Calculated properties

When the rhombohedral Ag7In6(10-11) surface in R-3m, rhombohedral (9.6 Å thick layer) is calculated with GGA-PBEsol, the work function is 4.28 eV.